DFT results

Q: What does DFT-r2SCAN give for Ti2W2C3 (C2/m)?
A: The net moment is 0.00 μB/formula unit.

Q: What does DFT-r2SCAN give for calcium carbonate (R3m)?
A: The magnetic moment is 0.00 μB/formula unit.

Q: What does DFT-r2SCAN give for Fe2SbTe3 (Pm)?
A: The magnetic moment is 0.00 μB per formula unit.

Q: What does DFT-PBEsol give for Rh4NiCu5 (P3m1) (remark: another spin order may be lower)?
A: The net magnetic moment is 1.14 μB/formula unit.

Q: What does DFT (LDA) give for CaMn2Bi2 (P21/m) (remark: not the ground state)?
A: The magnetic moment is 7.03 μB per formula unit.

Q: What does DFT-HSE06 give for V2Pd3Pt3 (Pmmm) (remark: another spin order may be lower)?
A: The net magnetic moment is 2.21 μB per formula unit.

Q: What does r2SCAN+rVV10 give for RbMn(OH)4 (P-1)?
A: The net magnetic moment is 0.00 μB per formula unit.

Task: estimate the r2SCAN+D4 result for Bi2ONI (Cccm).
Answer: magnetic moment per formula unit 0.00 μB

Q: What does r2SCAN+U give for ZnMnTeO6 (P-31c)?
A: The total spin moment is 0.00 μB per formula unit.

Q: What does r2SCAN+rVV10 give for SnSb3Te (R-3m)?
A: The magnetic moment per formula unit is 0.00 μB.

Task: estimate the r2SCAN+U result for Sr2CoUO6 (P21/c).
Answer: net magnetic moment 0.00 μB per formula unit

Task: estimate the r2SCAN+D3(BJ)-ATM result for CaCuF6 (R-3) (remark: another spin order may be lower).
Answer: magnetic moment per formula unit 1.00 μB

Q: What does DFT-PBEsol give for Ba2TiRuO6 (I4/mmm) (remark: another spin order may be lower)?
A: The net magnetic moment is 2.00 μB/formula unit.

Q: What does r2SCAN+rVV10 give for MoNOF7 (Cm)?
A: The magnetic moment per formula unit is 0.00 μB.

Q: What does DFT-r2SCAN give for RbInW2O8 (P-3m1)?
A: The net moment is 0.00 μB/formula unit.

Task: estimate the DFT-r2SCAN result for CsH4 (P63/m).
Answer: magnetic moment per formula unit 0.00 μB